{"formula": "CaGeN", "sg": "P4/nmm", "xc": "DFT-PBEsol", "lowest ω_opt(Γ) (< 0 if imaginary) [cm⁻¹]": 123.5}
{"formula": "K₂LiInAs₂", "sg": "Cmce", "case": "Li on the In site, at the defect's most favorable μ limit", "xc": "r2SCAN+rVV10 with HSE06 band edges", "remark": "further charges may be stable", "charge-state -1 formation energy (E_F at the VB maximum) [eV]": 1.23, "charge-state -2 formation energy (E_F at the VB maximum) [eV]": 1.76}
{"formula": "Bi₂Se₂Te", "case": "2D form", "xc": "r2SCAN+rVV10", "remark": "doubtful", "ionization potential [eV]": 5.7}
{"formula": "corundum alumina", "case": "Pdᵢ migration, charge state +2, unpaired electrons: 2", "xc": "DFT-HSE06", "remark": "If the spin changes on the way, to 0 unpaired electrons, the barrier in r2SCAN could be as low as 2.42 eV; If the spin changes on the way, to 0 unpaired electrons, the barrier in HSE06 could be as low as 2.41 eV; this method missed its lab check", "E_m (3D) [eV]": 2.99}
{"formula": "HgGaAlTe₄", "sg": "I4̄", "xc": "r2SCAN+rVV10", "CBM effective mass [m₀]": 0.30}
{"formula": "Cs₂Cd₂SnTe₄", "sg": "C2/m", "case": "-1% [100] uniaxial strain", "xc": "DFT-PBEsol", "lowest ω_opt(Γ) (< 0 if imaginary) [cm⁻¹]": 35.44, "average high-frequency dielectric constant": 8.321, "n_avg (long-wavelength limit, mean over directions)": 2.885}
{"formula": "Li4PN3", "sg": "Cc", "xc": "r2SCAN shifted to the HSE06 gap", "refractive index (589 nm, 6° from c)": 1.90, "refractive index along the b axis at 589 nm": 2.02, "RI at 589 nm (almost normal to the bc plane)": 2.06}
{"formula": "In(101)/ZrO2-terminated cubic perovskite-type BaZrO₃(001) interface", "xc": "r2SCAN+rVV10", "remark": "this method failed a lab check: a work of adhesion's change between two substrates", "W_sep [J m⁻²]": 0.64, "work of adhesion (capped at twice the metal surface energy) [J m⁻²]": 0.64, "Young's contact angle [deg]": 76}
{"formula": "I-42d CuInS2(110) on Fm-3m K2O(110)", "xc": "r2SCAN+rVV10", "W_sep [J m⁻²]": 1.24, "d_min (film–substrate) [Å]": 2.00, "interfacial dipole energy [eV]": 2.93}
{"formula": "Ca₃Ga₂P₄", "sg": "Pnnm", "case": "at T = 300 K", "xc": "DFT-r2SCAN", "cubic anharmonicity of the forces at classical thermal amplitudes as a percentage of the harmonic term": 19, "percentage contribution of four-phonon processes to the scattering of heat-carrying phonons": 9, "percentage contribution of tunneling to thermal conductivity": 6}
{"formula": "Nb2CrRu", "sg": "P4/mmm", "xc": "DFT-r2SCAN", "unsigned quadrupole coupling constant (QCC) of Cr [MHz]": 7.34, "highest nuclear quadrupole resonance frequency of chromium [MHz]": 3.67, "electric field gradient (EFG) V_zz at ruthenium nuclei [×10²¹ V/m²]": -1.80, "EFG asymmetry parameter η at the Ru site": 0.00, "unsigned quadrupole coupling constant (QCC) of Ru [MHz]": 20.0, "highest nuclear quadrupole resonance frequency of ruthenium [MHz]": 6.01}
{"formula": "CrSbSe3", "sg": "Pnma", "xc": "r2SCAN+rVV10", "compression modulus [GPa]": 41}